* C₅H₂₂B₁₁NSn in P-1, #2: r2SCAN+rVV10 CBM effective mass 6.60 m_e
* ordered ScPtIn₀.₅Al₁.₅ in Cm, #8: r²SCAN N(E_F) 0.37 per eV per atom
* La₃YO₆ in Ia-3, #206: MPB, on r2SCAN with the gap of HSE06 minimum wavelength for anomalous GVD in a waveguide 616 nm
* ordered HgTl₂Se₀.₅S₀.₅ in P2/m, #10: GGA-PBEsol E_f -0.19 eV/atom
* NbRuCo in P63/mmc: GGA-PBEsol minimum optical phonon frequency ω_min at the Γ point (imaginary modes negative) 123.0 1/cm
* CoPd6Zn5 in Immm: r²SCAN nearest-neighbour bond length d(Pd–Zn) 2.60 Å, nearest-neighbour bond length d(Co–Pd) 2.65 Å
* Ti₂PtAgAl₂ in P-6m2, #187: r²SCAN shear elastic modulus 63.9 GPa, elastic modulus 167 GPa, negative ratio of transverse to axial strain 0.31, density 7.85 g/cm^3, incompressibility K 141 GPa, A_U 0.45
* PbAl4O7 in C2/c: Boltzmann equation in r2SCAN proportion of κ_L due to wave-like phonon tunnelling at 300 K (Boltzmann equation, r2SCAN) 11.85 %, mean fractional phonon linewidth ⟨Γ/ω⟩ at T = 300 K from r²SCAN 1.5 %, avg. lattice thermal conductivity (LTC) at 300 K with the r2SCAN meta-GGA 5.01 W/(m K)
* interface of CdTe₀.₀₆₂₅S₀.₉₃₇₅ with AlSb₀.₆₂₅P₀.₃₇₅ grown on InP(110): HSE06 with spin–orbit coupling valence band offset (first layer relative to the second layer) -1.268 eV, calculated band gap E_g of the first layer 1.797 eV, calculated band gap E_g of the second layer 1.375 eV
* Lu2MoO6 in I-42m, (101) surface, ending in LuO over O: r²SCAN calculated surface gap 3.29 eV
* Sc₅PBi₄ in Immm, #71: r²SCAN density 7.126 g/cm^3, ⟨d_NN⟩ 2.883 Å, lattice constant a 4.099 Å, lattice constant b 5.913 Å, c-axis length 20.99 Å, average distance from the P site to its 6 nearest neighbors 2.798 Å
* CaLaAgTe₃ in P2₁/m, #11, vanadium-for-calcium substitution: r2SCAN+rVV10 with HSE06 band edges (remark: further charges may be stable) PL band width W(300 K) for electron capture by the +1 state 0.23 eV